Q: What does r2SCAN+U give for Ca2 Cr1 O6 V1 (P2_1/c)?
A: The field gradient Vzz (Ca) is -1.89 ×10²¹ V/m², the field gradient's asymmetry (Ca) is 0.82, the quadrupole coupling size (Ca) is 1.86 MHz, the highest NQR line (Ca) is 0.371 MHz, the field gradient Vzz (Cr) is -0.29 ×10²¹ V/m² and the field gradient's asymmetry (Cr) is 0.32.

Task: estimate the r2SCAN result for Cs1 O6 Se2 Y1 (Pa-3).
Answer: field gradient Vzz (Se) -35.1 ×10²¹ V/m², field gradient's asymmetry (Se) 0.00, field gradient Vzz (O) 13.3 ×10²¹ V/m², field gradient's asymmetry (O) 0.08, quadrupole coupling size (O) 8.26 MHz and highest NQR line (O) 2.47 MHz

Task: estimate the r2SCAN+rVV10 result for Cd1 Mg2 S2 Se1 (Cmc2_1).
Answer: field gradient Vzz (Se) -7.50 ×10²¹ V/m², field gradient's asymmetry (Se) 0.76, field gradient Vzz (S) 3.53 ×10²¹ V/m², field gradient's asymmetry (S) 0.07, quadrupole coupling size (S) 5.93 MHz and highest NQR line (S) 2.97 MHz

Task: estimate the r2SCAN result for Mg1 O6 Re1 Sr2 (I4/m).
Answer: field gradient Vzz (Sr) -2.03 ×10²¹ V/m², field gradient's asymmetry (Sr) 0.00, quadrupole coupling size (Sr) 15.0 MHz, highest NQR line (Sr) 2.50 MHz, field gradient Vzz (Mg) 0.07 ×10²¹ V/m² and field gradient's asymmetry (Mg) 0.00

Q: What does r2SCAN give for Co1 In1 Mn2 (Imm2)?
A: The field gradient Vzz (Co) is 0.79 ×10²¹ V/m², the field gradient's asymmetry (Co) is 0.06, the quadrupole coupling size (Co) is 8.03 MHz, the highest NQR line (Co) is 1.72 MHz, the field gradient Vzz (In) is 3.91 ×10²¹ V/m² and the field gradient's asymmetry (In) is 0.72.

Q: What does r2SCAN give for P1 Pt6 Y2 (R-3m)?
A: The field gradient Vzz (Y) is 2.36 ×10²¹ V/m², the field gradient's asymmetry (Y) is 0.00, the field gradient Vzz (P) is -1.64 ×10²¹ V/m² and the field gradient's asymmetry (P) is 0.00.

Task: estimate the r2SCAN result for As2 Cu13 (P-1).
Answer: field gradient Vzz (As) 4.69 ×10²¹ V/m², field gradient's asymmetry (As) 0.61, quadrupole coupling size (As) 35.2 MHz and highest NQR line (As) 18.7 MHz

Q: What does r2SCAN give for Ca1 Ge2 Ir1 (Cmcm)?
A: The field gradient Vzz (Ca) is -3.07 ×10²¹ V/m², the field gradient's asymmetry (Ca) is 0.80, the quadrupole coupling size (Ca) is 3.03 MHz, the highest NQR line (Ca) is 0.605 MHz, the field gradient Vzz (Ge) is 9.57 ×10²¹ V/m² and the field gradient's asymmetry (Ge) is 0.44.

Q: What does r2SCAN+U+rVV10 give for quadruple perovskite Cs4Bi2MnCl12?
A: The field gradient Vzz (Bi) is -7.18 ×10²¹ V/m², the field gradient's asymmetry (Bi) is 0.01, the quadrupole coupling size (Bi) is 73.2 MHz, the highest NQR line (Bi) is 12.2 MHz, the field gradient Vzz (Mn) is -0.061 ×10²¹ V/m² and the field gradient's asymmetry (Mn) is 0.04.

Q: What does r2SCAN+rVV10 give for Ge1 Se2 Sn1 (Pmn2_1)?
A: The field gradient Vzz (Sn) is -12.0 ×10²¹ V/m², the field gradient's asymmetry (Sn) is 0.35, the field gradient Vzz (Ge) is -7.49 ×10²¹ V/m², the field gradient's asymmetry (Ge) is 0.16, the quadrupole coupling size (Ge) is 35.5 MHz and the highest NQR line (Ge) is 5.90 MHz.

Q: What does r2SCAN give for C1 Se1 Zr2 (R3m)?
A: The field gradient Vzz (C) is 0.20 ×10²¹ V/m², the field gradient's asymmetry (C) is 0.00, the field gradient Vzz (Se) is 6.19 ×10²¹ V/m² and the field gradient's asymmetry (Se) is 0.00.

Task: estimate the r2SCAN result for Sc2Cu4Ga3 (Cmce).
Answer: field gradient Vzz (Sc) 2.12 ×10²¹ V/m², field gradient's asymmetry (Sc) 0.45, quadrupole coupling size (Sc) 11.3 MHz and highest NQR line (Sc) 2.37 MHz

Task: estimate the r2SCAN+rVV10 result for YInSnCl6 (P312).
Answer: field gradient Vzz (Sn) 1.83 ×10²¹ V/m², field gradient's asymmetry (Sn) 0.00, field gradient Vzz (Cl) -5.23 ×10²¹ V/m², field gradient's asymmetry (Cl) 0.43, quadrupole coupling size (Cl) 10.3 MHz and highest NQR line (Cl) 5.32 MHz

Task: estimate the r2SCAN result for Cu1 F1 Ge1 La1 (P4/nmm).
Answer: field gradient Vzz (F) 0.72 ×10²¹ V/m² and field gradient's asymmetry (F) 0.00

Q: What does r2SCAN give for Mg2 Ni9 Zr1 (R-3m)?
A: The field gradient Vzz (Mg) is 0.09 ×10²¹ V/m², the field gradient's asymmetry (Mg) is 0.00, the quadrupole coupling size (Mg) is 0.423 MHz, the highest NQR line (Mg) is 0.127 MHz, the field gradient Vzz (Zr) is 8.40 ×10²¹ V/m² and the field gradient's asymmetry (Zr) is 0.00.

Q: What does r2SCAN give for Al9 Ca1 Fe3 (C2/m)?
A: The field gradient Vzz (Ca) is 1.31 ×10²¹ V/m², the field gradient's asymmetry (Ca) is 0.83, the quadrupole coupling size (Ca) is 1.29 MHz and the highest NQR line (Ca) is 0.256 MHz.

Q: What does r2SCAN give for Ir2 La1 Sn2 (P4/nmm)?
A: The field gradient Vzz (La) is 5.68 ×10²¹ V/m², the field gradient's asymmetry (La) is 0.00, the quadrupole coupling size (La) is 28.3 MHz and the highest NQR line (La) is 6.06 MHz.

Q: What does r2SCAN give for La3Ni2Ge3 (Cmcm)?
A: The field gradient Vzz (Ni) is 6.40 ×10²¹ V/m², the field gradient's asymmetry (Ni) is 0.06, the quadrupole coupling size (Ni) is 25.1 MHz and the highest NQR line (Ni) is 12.6 MHz.

Task: estimate the r2SCAN result for Al1 Ga2 Mg2 (P4/mbm).
Answer: field gradient Vzz (Mg) 0.64 ×10²¹ V/m², field gradient's asymmetry (Mg) 0.08, quadrupole coupling size (Mg) 3.08 MHz, highest NQR line (Mg) 0.924 MHz, field gradient Vzz (Al) 2.10 ×10²¹ V/m² and field gradient's asymmetry (Al) 0.00

Q: What does r2SCAN+rVV10 give for YHgTc2O8 (P-3m1)?
A: The field gradient Vzz (Y) is 4.63 ×10²¹ V/m², the field gradient's asymmetry (Y) is 0.00 and the field gradient's asymmetry (Tc) is 0.00.

Task: estimate the r2SCAN+rVV10 result for C4H6ON2S2 (P-1).
Answer: field gradient Vzz (O) 16.5 ×10²¹ V/m², field gradient's asymmetry (O) 0.62, quadrupole coupling size (O) 10.2 MHz and highest NQR line (O) 2.89 MHz

Task: estimate the r2SCAN result for BeZnGe2As4 (I-4).
Answer: field gradient Vzz (Be) 0.023 ×10²¹ V/m², field gradient's asymmetry (Be) 0.00, quadrupole coupling size (Be) 0.029 MHz, highest NQR line (Be) 0.014 MHz, field gradient Vzz (Zn) -0.31 ×10²¹ V/m² and field gradient's asymmetry (Zn) 0.00

Task: estimate the r2SCAN result for In3 Rh1 Ti4 (P4/mmm).
Answer: field gradient Vzz (Rh) 1.00 ×10²¹ V/m² and field gradient's asymmetry (Rh) 0.00

Q: What does r2SCAN+rVV10 give for AgOF2 (C2)?
A: The field gradient Vzz (Ag) is -10.5 ×10²¹ V/m², the field gradient's asymmetry (Ag) is 0.50, the field gradient Vzz (O) is 14.2 ×10²¹ V/m², the field gradient's asymmetry (O) is 0.07, the quadrupole coupling size (O) is 8.81 MHz and the highest NQR line (O) is 2.64 MHz.

Q: What does r2SCAN+rVV10 give for Cr2 Ge1 K2 Se6 (C2/m)?
A: The field gradient Vzz (K) is -2.39 ×10²¹ V/m², the field gradient's asymmetry (K) is 0.02, the quadrupole coupling size (K) is 3.48 MHz, the highest NQR line (K) is 1.74 MHz, the field gradient Vzz (Cr) is 0.38 ×10²¹ V/m² and the field gradient's asymmetry (Cr) is 0.97.

Q: What does r2SCAN give for Ni1 S1 Se2 Y4 (P2/m)?
A: The field gradient Vzz (Ni) is -4.55 ×10²¹ V/m², the field gradient's asymmetry (Ni) is 0.72, the quadrupole coupling size (Ni) is 17.8 MHz, the highest NQR line (Ni) is 9.66 MHz, the field gradient Vzz (S) is -1.01 ×10²¹ V/m² and the field gradient's asymmetry (S) is 0.78.

Q: What does r2SCAN give for Fe2 Mn1 N1 Sn1 (P4/mmm)?
A: The field gradient Vzz (Sn) is 5.68 ×10²¹ V/m², the field gradient's asymmetry (Sn) is 0.00, the field gradient Vzz (N) is 0.37 ×10²¹ V/m², the field gradient's asymmetry (N) is 0.00, the quadrupole coupling size (N) is 0.184 MHz and the highest NQR line (N) is 0.138 MHz.

Task: estimate the r2SCAN result for As4 Hf1 Ni1 Pd3 Ti1 Zr1 (Pm).
Answer: field gradient Vzz (Ni) 0.92 ×10²¹ V/m², field gradient's asymmetry (Ni) 0.49, quadrupole coupling size (Ni) 3.60 MHz and highest NQR line (Ni) 1.87 MHz

Task: estimate the r2SCAN result for As1 Mo2 P3 (Cm).
Answer: field gradient Vzz (As) -11.9 ×10²¹ V/m², field gradient's asymmetry (As) 0.49, quadrupole coupling size (As) 89.5 MHz and highest NQR line (As) 46.5 MHz

Q: What does r2SCAN give for Pd1 Se1 (P6_3/mmc)?
A: The field gradient Vzz (Se) is -1.93 ×10²¹ V/m² and the field gradient's asymmetry (Se) is 0.00.

Q: What does r2SCAN give for Cu1 Se2 Zn1 (Pmn2_1)?
A: The field gradient Vzz (Cu) is -1.16 ×10²¹ V/m², the field gradient's asymmetry (Cu) is 0.54, the quadrupole coupling size (Cu) is 6.16 MHz, the highest NQR line (Cu) is 3.23 MHz, the field gradient Vzz (Zn) is -0.31 ×10²¹ V/m² and the field gradient's asymmetry (Zn) is 0.37.

Task: estimate the r2SCAN result for C2 Co1 Sm1 (Cc).
Answer: field gradient Vzz (Co) -4.44 ×10²¹ V/m², field gradient's asymmetry (Co) 0.68, quadrupole coupling size (Co) 45.1 MHz and highest NQR line (Co) 9.18 MHz